First-principles data

Fe₃Co₄NiB₄ (Cmm2, orthorhombic) by DFT (r2SCAN) → lattice parameter a 4.141 Å, cell parameter along the b axis 7.208 Å, c 7.065 Å
Ta3MoSi2 (Fmm2) by DFT (r2SCAN) → lattice parameter a 5.042 Å, cell parameter along the b axis 8.603 Å, c 8.649 Å, crystal density 12.30 g/cc, mean nearest-neighbour distance 2.579 Å, shortest interatomic contact 2.521 Å
AuCu₅Ga₂ (I4/mmm, tetragonal), Li_Cu (next to 8 Cu and 4 Ga), 1 in 20 by DFT (r2SCAN) → lattice parameter a 5.321 Å, c 7.425 Å, ⟨d⟩ from the doped site to its 12 NNs 2.689 Å, volume change per atom 0.538 %
KLi₂VO₄ (I4̄2m, tetragonal), at 2.5 GPa by DFT (r2SCAN) → lattice parameter a 5.255 Å, c 6.924 Å, crystal density 2.917 g/cc, mean nearest-neighbour distance 1.901 Å, average distance from the Li site to its 4 nearest neighbors 2.048 Å
Ti₆Ga₂C (P4/mmm, tetragonal) by DFT (r2SCAN) → lattice parameter a 4.127 Å, c 7.979 Å, crystal density 5.359 g/cc, mean nearest-neighbour distance 2.413 Å
LaY₃Co₂In₂ (Cm, monoclinic), +2% biaxial strain in the (001) plane by DFT (r2SCAN) → lattice parameter a 15.29 Å, cell parameter along the b axis 3.799 Å, c 6.977 Å, crystal density 6.180 g/cc, mean nearest-neighbour distance 2.644 Å, shortest bond length from La to its first coordination sphere 2.505 Å
Ti4PtLi (P4/mmm), -2.4% biaxial strain in the (110) plane by DFT (r2SCAN) → lattice parameter a 3.046 Å, c 10.50 Å, crystal density 6.713 g/cc, mean nearest-neighbour distance 2.716 Å, shortest bond length from Ti to its first coordination sphere 2.673 Å, maximum first-shell bond length around titanium 3.368 Å
PrB6 (Pm-3m) by vdW-DF3-opt2 → lattice parameter a 4.129 Å; vs measured: a = 4.13 Å (cubic, X-ray diffraction)